compound	symmetry	functional	energy above hull (E_hull) [meV atom⁻¹]	E_coh [eV atom⁻¹]	Fermi-level density of states [per eV per atom]	γ_band [mJ/(mol K²)]	volumetric mass density [g cm⁻³]
tetragonal BaMg2NiZn	P4/mmm, no. 123	DFT (r2SCAN)	103	2.40	0.49	5.75	4.31
Y2MgPd2	P4/mbm	DFT (r2SCAN)	2	4.41	0.71	8.35	6.19